compound, symmetry, method, DOS effective mass md* of the conduction band [m_e], NC (300 K) [per cm³], gap to the next-higher conduction band in the same spin channel [eV], hole effective mass [m_e], hole DOS mass mdh [m_e], valence-band effective DOS at 300 K [per cm³]
BaMo2O2(P2O7)2, P21/c, r2SCAN+U, 6.0, 3.7e+20, 0.02, 12, 10, 8.3e+20